CdCS3 (R-3c) by SevenNet-l3i5 (machine-learned potential) => softest optical mode frequency at q = 0 (negative if unstable) -25.94 cm^-1